At the r2SCAN level, Pd2Pt2Cu5 (space group P-1) shows an elastic tensor component C45 of -6.8 GPa, an elastic tensor component C46 of -21.2 GPa and an elastic tensor component C56 of -3.3 GPa.

At the r2SCAN level, Pt3Mn2La (space group P6/mmm) shows an elastic tensor component C11 of 226 GPa, an elastic tensor component C12 of 76.9 GPa, an elastic tensor component C13 of 101 GPa, an elastic tensor component C33 of 290 GPa and an elastic tensor component C44 of 61.0 GPa.

At the r2SCAN level, Ga2In3NiY3 (space group P-62m) shows an elastic tensor component C11 of 153 GPa, an elastic tensor component C12 of 43.7 GPa, an elastic tensor component C13 of 54.4 GPa, an elastic tensor component C33 of 140 GPa and an elastic tensor component C44 of 76.0 GPa.

At the r2SCAN level, Al2La6CO (space group Fm-3m) shows an elastic tensor component C11 of 129 GPa, an elastic tensor component C12 of 32.6 GPa and an elastic tensor component C44 of 38.1 GPa.

According to r2SCAN+rVV10, C16H10S2 (space group P-1) has an elastic tensor component C11 of 17.4 GPa, an elastic tensor component C12 of 8.1 GPa, an elastic tensor component C13 of 9.5 GPa, an elastic tensor component C22 of 13.6 GPa, an elastic tensor component C23 of 7.4 GPa and an elastic tensor component C33 of 19.0 GPa.

At the r2SCAN level, In6Mg6Ba (space group Immm) shows an elastic tensor component C44 of 25.8 GPa, an elastic tensor component C55 of 25.8 GPa and an elastic tensor component C66 of 26.2 GPa.

At the r2SCAN level, InPd2Tb2 (space group P4/mbm) shows an elastic tensor component C11 of 130 GPa, an elastic tensor component C12 of 76.7 GPa, an elastic tensor component C13 of 75.5 GPa, an elastic tensor component C33 of 124 GPa, an elastic tensor component C44 of 44.4 GPa and an elastic tensor component C66 of 41.4 GPa.

According to r2SCAN, Ga6Mg2Ba (space group Immm) has an elastic tensor component C11 of 102 GPa, an elastic tensor component C12 of 24.0 GPa, an elastic tensor component C13 of 23.0 GPa, an elastic tensor component C22 of 53.4 GPa, an elastic tensor component C23 of 40.5 GPa and an elastic tensor component C33 of 133 GPa.

According to r2SCAN, Zn2AgSr (space group Pmn2_1) has an elastic tensor component C44 of 19.3 GPa, an elastic tensor component C55 of 22.1 GPa and an elastic tensor component C66 of 19.2 GPa.

At the r2SCAN level, ZrMg4N4 (space group P-1) shows an elastic tensor component C11 of 216 GPa, an elastic tensor component C12 of 47.6 GPa, an elastic tensor component C13 of 80.2 GPa, an elastic tensor component C22 of 230 GPa, an elastic tensor component C23 of 50.1 GPa and an elastic tensor component C33 of 227 GPa.

At the r2SCAN level, Sr2PdPt2 (space group Immm) shows an elastic tensor component C44 of 23.1 GPa, an elastic tensor component C55 of 18.0 GPa and an elastic tensor component C66 of 46.1 GPa.

According to r2SCAN, CaRhPdAl5 (space group Imm2) has an elastic tensor component C44 of 36.0 GPa, an elastic tensor component C55 of 47.3 GPa and an elastic tensor component C66 of 53.9 GPa.

At the r2SCAN level, Ni5SrGe2 (space group Immm) shows an elastic tensor component C11 of 167 GPa, an elastic tensor component C12 of 84.9 GPa, an elastic tensor component C13 of 86.0 GPa, an elastic tensor component C22 of 242 GPa, an elastic tensor component C23 of 63.3 GPa and an elastic tensor component C33 of 199 GPa.

According to r2SCAN+rVV10, Ba2FeSbS5 (space group Pnma) has an elastic tensor component C44 of 31.2 GPa, an elastic tensor component C55 of 17.0 GPa and an elastic tensor component C66 of 15.8 GPa.

According to r2SCAN, Eu2CuS2O14Te2 (space group P-1) has an elastic tensor component C24 of 0.2 GPa, an elastic tensor component C25 of -5.4 GPa, an elastic tensor component C26 of -0.6 GPa, an elastic tensor component C34 of 0.5 GPa, an elastic tensor component C35 of -6.9 GPa and an elastic tensor component C36 of 13.7 GPa.

At the r2SCAN level, marcasite FeTe2 shows an elastic tensor component C11 of 191 GPa, an elastic tensor component C12 of 38.7 GPa, an elastic tensor component C13 of 59.4 GPa, an elastic tensor component C22 of 234 GPa, an elastic tensor component C23 of 27.2 GPa and an elastic tensor component C33 of 200 GPa.